- SnGeN2 in Ima2: optB88-vdW conventional cell volume (16 atoms) 236.3 Å³
- La2PtAu in R3m: PET-MAD-S 1.6 (machine-learned potential) volume of the conventional unit cell (hexagonal axes) 344.3 Å³, number of atoms in the cell 12
- ZrMoN2 in P-6m2: optB88-vdW unit-cell volume (Z = 1) 52.21 Å³
- TaRh3Ge3 in Pnma: r2SCAN unit-cell volume (28 atoms) 430.4 Å³
- Ba2Au in Fd-3m: SevenNet-0 (machine-learned potential) volume of the unit cell 2569 Å³, number of atoms in the cell 48
- RbTlZrCl6 in F-43m: r2SCAN unit-cell volume (36 atoms) 1042 Å³
- CaY2Ir9 in R-3m: r2SCAN unit cell volume (hexagonal axes, Z = 3) 632.5 Å³
- LaLu3S6 in P21/m: r2SCAN conventional cell volume (Z = 2) 458.2 Å³
- Cs4SeS5 in Cm: r2SCAN unit-cell volume (20 atoms) 710.5 Å³, volume per atom 35.52 Å³
- Sc4GeS3 in C2/m: r2SCAN+rVV10 cell volume V 294.2 Å³, number of formula units Z 2, volume per atom 18.39 Å³
- PbBi2Nb2O9 in I4/mmm: PBE+D3(BJ) unit cell volume (28 atoms) 380.1 Å³
- SnTe3 in P4/mmm: revTPSS unit cell volume (Z = 1) 127.1 Å³, volume per atom 31.78 Å³
- Ta5C4N in R-3m: PBEsol conventional cell volume (hexagonal axes) 325.9 Å³, number of formula units Z 3
- Nb3InB2 in P63/mmc: r2SCAN conventional cell volume 182.6 Å³, number of atoms in the cell 12, volume per atom 15.22 Å³
- TlTaS3 in Pnma: r2SCANh unit cell volume 475.2 Å³, number of formula units Z 4, volume per atom 23.76 Å³
- Ba5OS4 in I4: HSE06 cell volume V 616.6 Å³, number of atoms in the cell 20
- Al4CO4 in Cmc21: r2SCAN conventional cell volume (36 atoms) 444.8 Å³, volume per atom 12.36 Å³
- Cu2InCrS4 in Pm: r2SCAN conventional cell volume (8 atoms) 143.5 Å³
- MnPt3 in P4/mmm: PBEsol conventional cell volume (4 atoms) 57.41 Å³, volume per atom 14.35 Å³
- HfZrRh2Bi2 in Pm: r2SCAN unit cell volume 522.5 Å³, number of atoms in the cell 24, volume per atom 21.77 Å³
- Ga6N3P2As in P3m1: r2SCAN unit cell volume 191.5 Å³, number of formula units Z 1
- MgScNO in Pbcm: PBEsol cell volume V (16 atoms) 195.8 Å³
- PbCO4 in I41md: MACE-MPA-0 (machine-learned potential) unit cell volume (Z = 4) 430.4 Å³
- VGeGa in Fdd2: AM05 unit-cell volume 344.7 Å³, number of atoms in the cell 24